Computed values

LiIrS2 (R-3m) was studied in MACE-MPA-0+D3(BJ) (machine-learned potential), where its volume of the unit cell (hexagonal axes) equals 190.5 Å³, its number of formula units Z equals 3 and its volume per atom equals 15.88 Å³.

schafarzikite (FeO4Sb2) was studied in optB88-vdW, where its conventional cell volume equals 436.5 Å³ and its number of formula units Z equals 4.

Within MACE-MPA-0 (a learned potential that was trained on PBE), at its own relaxed structure and not DFT's, CuAu-I-type MnPt is found to have a cell volume V of 30.02 Å³ and a number of formula units Z of 1.

Within r2SCAN, BaMnIn2O5 (I4/mcm) is found to have a unit cell volume (36 atoms) of 471.2 Å³.